Calculated properties

[r2SCAN] Na2Pr4O2Cl9 (P21/m) (remark: 4f levels left out): energy above the convex hull = 34 meV per atom, density = 3.76 g cm⁻³, total magnetization excluding 4f moments = 1 μB per formula unit
[r2SCAN] Sr3Cu2O5 (Immm, orthorhombic): energy above the convex hull = 3 meV per atom, E_coh = 4.90 eV per atom, density = 5.59 g cm⁻³
[r2SCAN] K2BaS12O12 (P2/c, monoclinic): energy above the convex hull = 47 meV per atom, E_coh = 4.01 eV per atom, density = 2.40 g cm⁻³
[r2SCAN+U] LiAc2FeO6 (Fm-3m, cubic): energy above the convex hull = 0.0 meV per atom, density = 8.59 g cm⁻³, energy of formation including the spin-orbit interaction = -2.767 eV per atom
[r2SCAN+rVV10] KGdGeSe4 (P2_1, monoclinic): energy above the convex hull = 0.0 meV per atom, E_coh = 4.17 eV per atom, density = 4.91 g cm⁻³
[r2SCAN+rVV10] Sb3AsS6 (P2_1/m, monoclinic): energy above the convex hull = 73 meV per atom, E_coh = 3.20 eV per atom, density = 4.25 g cm⁻³, energy of formation including the spin-orbit interaction = -0.202 eV per atom
[r2SCAN+rVV10] Cs2TiBr2F4 (I4/mmm, tetragonal): energy above the convex hull = 34 meV per atom, E_coh = 4.40 eV per atom, density = 4.20 g cm⁻³
[r2SCAN+rVV10] K2AuCl4 (P4/mmm): energy above the convex hull = 29 meV per atom, E_coh = 3.07 eV per atom, density = 3.43 g cm⁻³, energy of formation including the spin-orbit interaction = -1.507 eV per atom